| crystal | space group | functional | result |
|---|---|---|---|
| CeHf3O8 | No. 2 | DFT-r2SCAN | stiffness coefficient c11 319 GPa; stiffness coefficient c12 81.9 GPa; stiffness coefficient c13 106 GPa; stiffness coefficient c22 268 GPa; stiffness coefficient c23 76.9 GPa; stiffness coefficient c33 255 GPa |
| SeS | P212121 | r2SCAN+rVV10 | stiffness coefficient c11 29.0 GPa; stiffness coefficient c12 8.3 GPa; stiffness coefficient c13 6.1 GPa; stiffness coefficient c22 21.7 GPa; stiffness coefficient c23 10.1 GPa; stiffness coefficient c33 17.3 GPa |
| LaNiIrAl5 | No. 44 | DFT-r2SCAN | stiffness coefficient c11 187 GPa; stiffness coefficient c12 72.3 GPa; stiffness coefficient c13 42.8 GPa; stiffness coefficient c22 202 GPa; stiffness coefficient c23 79.7 GPa; stiffness coefficient c33 154 GPa |
| KAg2 | No. 194 | DFT-r2SCAN | stiffness coefficient c11 63.9 GPa; stiffness coefficient c12 27.2 GPa; stiffness coefficient c13 24.7 GPa; stiffness coefficient c33 62.5 GPa; stiffness coefficient c44 15.4 GPa |
| Pd6Cu3Ag2 | R-3m | DFT-r2SCAN | stiffness coefficient c11 252 GPa; stiffness coefficient c12 116 GPa; stiffness coefficient c13 112 GPa; stiffness coefficient c33 265 GPa; stiffness coefficient c44 46.2 GPa; stiffness coefficient c14 -23.6 GPa |
| CsNaTiF6 | Pbcm | DFT-r2SCAN | stiffness coefficient c11 58.2 GPa; stiffness coefficient c12 31.1 GPa; stiffness coefficient c13 17.2 GPa; stiffness coefficient c22 39.7 GPa; stiffness coefficient c23 15.2 GPa; stiffness coefficient c33 69.2 GPa |
| Ta5Ga | Cmmm | DFT-r2SCAN | stiffness coefficient c44 98.5 GPa; stiffness coefficient c55 95.6 GPa; stiffness coefficient c66 44.5 GPa |
| Y2Ru2Ir3B4 | No. 69 | DFT-r2SCAN | stiffness coefficient c44 95.8 GPa; stiffness coefficient c55 113 GPa; stiffness coefficient c66 101 GPa |
| Sc3PtGa2AlGe2 | No. 38 | DFT-r2SCAN | stiffness coefficient c11 202 GPa; stiffness coefficient c12 72.1 GPa; stiffness coefficient c13 75.8 GPa; stiffness coefficient c22 154 GPa; stiffness coefficient c23 80.9 GPa; stiffness coefficient c33 172 GPa |
| NaHSO4·H2O | Cc | DFT-r2SCAN | stiffness coefficient c11 52.7 GPa; stiffness coefficient c12 21.1 GPa; stiffness coefficient c13 16.5 GPa; stiffness coefficient c22 57.2 GPa; stiffness coefficient c23 19.4 GPa; stiffness coefficient c33 38.7 GPa |
| KGaBr4 | R3c | r2SCAN+rVV10 | stiffness coefficient c11 15.8 GPa; stiffness coefficient c12 8.3 GPa; stiffness coefficient c13 8.5 GPa; stiffness coefficient c33 19.5 GPa; stiffness coefficient c44 4.2 GPa; stiffness coefficient c14 2.8 GPa |
| Pr3RuI3 | No. 11 | r2SCAN+rVV10 | stiffness coefficient c46 0.5 GPa |
| V3Cu | No. 65 | DFT-r2SCAN | stiffness coefficient c11 250 GPa; stiffness coefficient c12 167 GPa; stiffness coefficient c13 142 GPa; stiffness coefficient c22 263 GPa; stiffness coefficient c23 119 GPa; stiffness coefficient c33 297 GPa |
| Ba2Y3S6 | C2/m | r2SCAN+rVV10 | stiffness coefficient c44 40.3 GPa; stiffness coefficient c55 40.7 GPa; stiffness coefficient c66 35.0 GPa; stiffness coefficient c15 -15.5 GPa; stiffness coefficient c25 15.4 GPa; stiffness coefficient c35 0.0 GPa |
| C12H8IN3 | No. 2 | r2SCAN+rVV10 | stiffness coefficient c24 -0.5 GPa; stiffness coefficient c25 0.9 GPa; stiffness coefficient c26 -4.9 GPa; stiffness coefficient c34 1.5 GPa; stiffness coefficient c35 -5.1 GPa; stiffness coefficient c36 -0.8 GPa |
| Sr4Ni3C5 | No. 12 | DFT-r2SCAN | stiffness coefficient c46 -1.0 GPa |